1. triclinic Cs₃Pb₂P₇O₂₁ in P-1, No. 2: r2SCAN shifted to the HSE06 gap direct optical absorption onset E_onset at 1 μm⁻¹ 6.45 eV, theoretical absorption onset relative to the band gap 0.02 eV, direct optical absorption onset E_onset at 10 μm⁻¹ 6.60 eV, coefficient of direct absorption for 589 nm light 0.00 per μm, photovoltaic efficiency limit of a 0.5 μm film from direct optical transitions 0.0 %
2. monoclinic Rb₅IO₆ in C2/m, No. 12: r2SCAN shifted to the HSE06 gap direct optical absorption onset E_onset at 1 μm⁻¹ 4.08 eV, theoretical absorption onset relative to the band gap 0.89 eV, direct optical absorption onset E_onset at 10 μm⁻¹ 5.04 eV, coefficient of direct absorption for 589 nm light 0.00 per μm, photovoltaic efficiency limit of a 0.5 μm film from direct optical transitions 0.2 %